K2 O3 Rb2 in Pmmm; HSE; theoretical band gap 2.92 eV
Ba1 Bi2 in Cmcm; r2SCAN+rVV10; magnetic moment 0.00 μB/atom
bcc tantalum; GGA-PBEsol; elastic Debye temperature 263.0 K [observed: Debye temperature 240 K (low-temperature value)]
Cs1 Fe1 Mn1 Se3 in Ama2; r2SCAN+rVV10; density 4.69 g/cm³; energy above competing phases 47 meV/atom